Computed values

- Bi3AsTe3 (#11), free holes: r²SCAN + SOC (remark: The undoped crystal's own electrons and holes change the coefficient by 10 μV/K or more up to 10²⁰ per cm³ at 300 K, up to 10²¹ at 600 K and up to 10²¹ at 900 K, and the second set's often at heavier doping and lower temperature too. Those values, of which some even have their sign reversed, hang on the overlap, and on giving electrons and holes the same relaxation time. r2SCAN can close a real gap. HSE06 gives these bands no gap) Seebeck coefficient at 300 K (doping 1e+18 per cm³) -65 μV/K, Seebeck coefficient at 300 K (doping 1e+19 per cm³) -61 μV/K, Seebeck coefficient at 300 K (doping 1e+20 per cm³) -17 μV/K, Seebeck coefficient at 300 K (doping 1e+21 per cm³) 51 μV/K
- BaZnSi (P63/mmc), holes: r²SCAN + SOC (remark: The undoped crystal's own electrons and holes change the coefficient by 10 μV/K or more up to 10²¹ per cm³ at 300 K, up to 10²¹ at 600 K and up to 10²¹ at 900 K, and the second set's often at heavier doping and lower temperature too. Those values, of which some even have their sign reversed, hang on the overlap, and on giving electrons and holes the same relaxation time. r2SCAN can close a real gap. HSE06 gives these bands no gap) Seebeck coefficient at 300 K (doping 1e+18 per cm³) -2 μV/K, Seebeck coefficient at 300 K (doping 1e+19 per cm³) -2 μV/K, Seebeck coefficient at 300 K (doping 1e+20 per cm³) -2 μV/K, Seebeck coefficient at 300 K (doping 1e+21 per cm³) 4 μV/K
- Sr2InTaO6 (#225), negative charge carriers (e⁻): r²SCAN + SOC Seebeck coefficient at 300 K (doping 1e+18 per cm³) -701 μV/K, Seebeck coefficient at 300 K (doping 1e+19 per cm³) -503 μV/K, Seebeck coefficient at 300 K (doping 1e+20 per cm³) -310 μV/K, Seebeck coefficient at 300 K (doping 1e+21 per cm³) -149 μV/K
- Ag3In(AsO4)2 (#12), negative charge carriers (e⁻): r²SCAN + SOC (remark: The undoped crystal's own electrons and holes change the coefficient by 10 μV/K or more up to 10¹⁸ per cm³ at 900 K, and the second set's often at heavier doping and lower temperature too. Those values hang on the gap, and on giving electrons and holes the same relaxation time. r2SCAN usually makes a gap too narrow. HSE06 gives these bands a gap of 2.00 eV) Seebeck coefficient at 300 K (doping 1e+18 per cm³) -343 μV/K, Seebeck coefficient at 300 K (doping 1e+19 per cm³) -160 μV/K, Seebeck coefficient at 300 K (doping 1e+20 per cm³) -44 μV/K
- Ca2Mg(PO4)2·2H2O (#2), free holes: r²SCAN + SOC Seebeck coefficient at 300 K (doping 1e+18 per cm³) 656 μV/K, Seebeck coefficient at 300 K (doping 1e+19 per cm³) 458 μV/K, Seebeck coefficient at 300 K (doping 1e+20 per cm³) 265 μV/K, Seebeck coefficient at 300 K (doping 1e+21 per cm³) 100 μV/K
- Sr3LaP3 (#198), free holes: r²SCAN + SOC Seebeck coefficient at 300 K (doping 1e+18 per cm³) 464 μV/K, Seebeck coefficient at 300 K (doping 1e+19 per cm³) 272 μV/K, Seebeck coefficient at 300 K (doping 1e+20 per cm³) 119 μV/K, Seebeck coefficient at 300 K (doping 1e+21 per cm³) 26 μV/K
- Ba2ZnB6O12 (#2), free holes: r²SCAN + SOC Seebeck coefficient at 300 K (doping 1e+18 per cm³) 661 μV/K, Seebeck coefficient at 300 K (doping 1e+19 per cm³) 462 μV/K, Seebeck coefficient at 300 K (doping 1e+20 per cm³) 263 μV/K, Seebeck coefficient at 300 K (doping 1e+21 per cm³) 59 μV/K
- BaAlGeF (P4/nmm), electrons: HSE06 + SOC Seebeck coefficient at 300 K (doping 1e+18 per cm³) 16 μV/K, Seebeck coefficient at 300 K (doping 1e+19 per cm³) 15 μV/K, Seebeck coefficient at 300 K (doping 1e+20 per cm³) 3 μV/K, Seebeck coefficient at 300 K (doping 1e+21 per cm³) -14 μV/K